DFT results

- Ir2RbSb2 (I4/mmm): r2SCAN+rVV10 cell volume (Z = 2) 258.7 Å³, volume per atom 25.87 Å³
- wolframite-type scandium tantalate: HSE12s+SOC unit-cell volume (12 atoms) 137.9 Å³
- Cu2NiPt (P4mm): HSE06 (remark: doubtful) cell volume (Z = 1) 51.18 Å³
- Ga4Ca3Si2 (C2/m): PBEsol unit cell volume 384.2 Å³, number of formula units Z 2
- Al4P3As (P-4m2): r2SCAN cell volume V 168.4 Å³, number of formula units Z 1, volume per atom 21.05 Å³
- PtPbI6 (C2/c): r2SCAN+rVV10 volume of the conventional unit cell 1249 Å³, number of formula units Z 4
- GaSb (gallium antimonide): LDA unit cell volume 222.2 Å³, number of formula units Z 4
- PbZr5C3Ge3 (P3m1): r2SCAN conventional cell volume (Z = 1) 249.3 Å³, volume per atom 20.78 Å³
- AlOF (aluminum oxyfluoride) (P2_1/c): r2SCAN volume of the conventional unit cell (12 atoms) 125.6 Å³, volume per atom 10.47 Å³
- ZnHg5Se2Te4 (P3m1): SCAN+rVV10 volume of the conventional unit cell (Z = 1) 373.5 Å³
- Bi2STeCl2 (P3m1): LDA volume of the unit cell (Z = 1) 170.7 Å³
- TiSiC2 (R3m): PBE conventional cell volume (hexagonal axes) 142.6 Å³, number of atoms in the cell 12, volume per atom 11.89 Å³
- AlSr3O (Pm-3m): HSE12 volume of the unit cell 137.7 Å³, number of formula units Z 1
- C10H12O3 (P-1): r2SCAN+rVV10 conventional cell volume (50 atoms) 437.0 Å³, volume per atom 8.740 Å³
- VSn2GaO6 (R3): r2SCAN unit-cell volume (hexagonal axes, 30 atoms) 351.3 Å³
- orthorhombic zinc silicon nitride (Pna2_1): PBEsol cell volume (16 atoms) 164.5 Å³
- Cr2AlNaO8 (C2/m): HSE06 volume of the conventional unit cell 314.9 Å³, number of atoms in the cell 24
- Ti2Te (P6_3/mmc): TM volume of the conventional unit cell (Z = 2) 117.2 Å³, volume per atom 19.53 Å³
- NbTaK2O6 (P4/mmm): MACE-MPA-0 (machine-learned potential) unit cell volume 132.2 Å³, number of formula units Z 1, volume per atom 13.22 Å³
- Sn2PdAuNi8 (P3m1): HSE06 volume of the unit cell 154.9 Å³, number of atoms in the cell 12
- BiSn3Ni4Ba2 (P-4m2): PBEsol volume of the unit cell (10 atoms) 218.5 Å³
- W2Mg3N6 (I4/mmm): PET-MAD-S 1.6 (machine-learned potential) unit-cell volume 262.2 Å³, number of atoms in the cell 22
- CdLuCsTe3 (Cmcm): r2SCAN unit-cell volume (24 atoms) 900.5 Å³
- TlSbPo2 (P6_3/mmc): r2SCAN+rVV10 volume of the unit cell (8 atoms) 283.8 Å³
- Sb2Te3 (antimony telluride) (C2/m): rev-vdW-DF2 unit cell volume (10 atoms) 326.8 Å³
- Ni4GeSi3 (Pm): PBE unit cell volume 100.9 Å³, number of formula units Z 1
- CrLi3I6 (C2/m): r2SCAN+rVV10 unit-cell volume (Z = 2) 597.4 Å³
- TiHfSi4 (Amm2): r2SCAN conventional cell volume 182.4 Å³, number of formula units Z 2, volume per atom 15.20 Å³
- Te (tellurium) (P3_121): vdW-DF3-opt1 (remark: doubtful: it relaxed to a cell whose proportions differ from the given one's by over 8%) unit cell volume 98.14 Å³, number of atoms in the cell 3, volume per atom 32.71 Å³
- AlCu2Eu (C2/m): HSE06 cell volume V (Z = 2) 168.6 Å³
- LaAcCs2TeS3 (Pm): BLYP cell volume (Z = 1) 314.7 Å³, volume per atom 39.33 Å³
- Ti3Cd2O8 (R-3m): PBEsol unit cell volume (hexagonal axes, 39 atoms) 492.9 Å³, volume per atom 12.64 Å³